DFT results

r²SCAN+rVV10 run on InAs2Se6 (space group C2/c, monoclinic) (remark: may be too low, without LO-TO splitting) finished: maximum phonon frequency = 317 cm-1
r²SCAN+rVV10 run on CrH2C4PO4 (space group Cmce, orthorhombic) finished: maximum phonon frequency = 2472 cm-1, phonon band centre = 678 cm-1, Debye temperature from the mean phonon frequency = 1300 K, max. phononic bandgap width = 814 cm-1, vibrational zero-point energy = 126.0 meV/atom, specific heat at constant volume at 298 K = 0.930 J g⁻¹ K⁻¹
r2SCAN run on CaRh2O4 (space group Pnma, orthorhombic) finished: maximum phonon frequency = 668 cm-1, highest Γ-point LO phonon wavenumber = 668 cm-1, phonon band centre = 376 cm-1, Debye temperature from the mean phonon frequency = 722 K, max. phononic bandgap width = 50 cm-1, vibrational zero-point energy = 70.0 meV/atom
r2SCAN run on rhombohedral trinickel diselenide (space group R32, rhombohedral) finished: maximum phonon frequency = 282 cm-1, phonon band centre = 187 cm-1, Debye temperature from the mean phonon frequency = 358 K, max. phononic bandgap width = 0 cm-1, vibrational zero-point energy = 34.7 meV/atom, specific heat at constant volume at 298 K = 0.347 J g⁻¹ K⁻¹